Computed values

Calculations on the (001) face of TaNb5Sb2 (P-4m2) (top layer Nb2Sb, then Ta) with DFT-r2SCAN yield a work function Φ of 3.9 eV. With DFT-r2SCAN, we obtain for MgHfNb2N4 (P2/m) a V/N of 11 Å³/atom. Calculations on KAgCO3 (silver potassium carbonate) (Ibca) (T/K = 300) with DFT-r2SCAN yield a third-order anharmonic force in classically sampled thermal configurations as a percent of the harmonic force of 14. With r²SCAN+U, we obtain for TiTa3O6 (R-3) an average on-site IFC (Ti) of 314 N/m, an average on-site IFC (Ta) of 432 N/m and an average on-site IFC (O) of 212 N/m. Calculations on C2/c MgGeO3(11-1)/R-3m YOF(0001) with r²SCAN+rVV10 with HSE06 band edges yield a valence band offset (MgGeO3 relative to YOF) of -0.54 eV and a conduction band offset (MgGeO3 relative to YOF) of -2.62 eV. Calculations on MnFe8Co3Pd4 (P4mm) with DFT-HSE06 (remark: doubtful: it includes the strain energy of another functional's geometry) yield a formation energy of -0.1 eV per atom. With DFT-r2SCAN, we obtain for Ni2GeSe4 (Pnma) a mean net atomic charge of Ni from Bader analysis of 0.70 e, a mean net atomic charge of Ge from Bader analysis of 0.99 e and a mean net atomic charge of Se from Bader analysis of -0.60 e. With r²SCAN+rVV10, we obtain for NaLiSnAs2 (C2/m) an abs(C_Q) for Li of 0.083 MHz, a highest-frequency Li NQR line of 0.047 MHz, a principal EFG component V_zz at the Sn site of 6.17 ×10²¹ V/m² and a quadrupole asymmetry parameter for tin of 0.51. Calculations on SrAg4Ga2 (P42/mnm) with DFT-r2SCAN yield a spectral reflectance R(λ) at 450 nm of 62 %, a spectral reflectance R(λ) at 550 nm of 65 %, a spectral reflectance R(λ) at 633 nm of 66 % and a spectral reflectance R(λ) at 650 nm of 66 %. With DFT-r2SCAN, we obtain for hexagonal titanium diboride (T/K = 600) a third-order anharmonic force in classically sampled thermal configurations as a percent of the harmonic force of 16, a 4ph percentage of the scattering rate of heat-carrying modes of 3 and a wave-like tunneling share of κ_L in percent of 0.00. Calculations on Hf2TiAgC (P4/mmm) with DFT-r2SCAN yield a principal EFG component V_zz at the Hf site of -49.8 ×10²¹ V/m², a quadrupole asymmetry parameter for hafnium of 0.03, an abs(C_Q) for Hf of 4060 MHz, a highest-frequency Hf NQR line of 870 MHz, a principal EFG component V_zz at the Ti site of -13.2 ×10²¹ V/m² and a quadrupole asymmetry parameter for titanium of 0.00. Calculations on SrMnAl3 (Pm-3m) with DFT-r2SCAN yield a log-log slope of magnetic moment versus volume of 2.64 and a bulk modulus of 54.4 GPa.